Calculated properties

Na8Pd3As in R3m / r²SCAN / cell volume V (hexagonal axes) 961.6 Å³ / number of formula units Z 3
Ag5CoAl4 in P4/mmm / r²SCAN / cell volume V (10 atoms) 158.9 Å³ / volume per atom 15.89 Å³
Cu6SeS5 in Cm / PET-OMat-S (machine-learned potential) / cell volume V (Z = 2) 418.3 Å³
rock-salt VC / GGA-PBEsol / cell volume V 70.53 Å³ / number of formula units Z 4 / volume per atom 8.816 Å³
SnZr2H in No. 140 / r²SCAN / cell volume V (16 atoms) 281.0 Å³
Zn2CdTe3 in No. 36 / PET-MAD-S 1.6 (machine-learned potential) / cell volume V (Z = 4) 734.9 Å³
TlSbTeO6 in No. 163 / r²SCAN / cell volume V (Z = 2) 301.0 Å³
KH2PO3S in Cm / LDA / cell volume V (Z = 2) 211.4 Å³ / volume per atom 13.21 Å³
TiNiAl in P63/mmc / r²SCAN+rVV10 / cell volume V 81.59 Å³ / number of atoms in the cell 6 / volume per atom 13.60 Å³
Mo2SSe3 in No. 10 / PBE+D3(BJ) / cell volume V 228.9 Å³ / number of formula units Z 2 / volume per atom 19.07 Å³
Ta3C2S in R3m / r²SCAN / cell volume V (hexagonal axes, Z = 3) 225.5 Å³
InFe5 in No. 65 / GGA-PBEsol / cell volume V 149.9 Å³ / number of atoms in the cell 12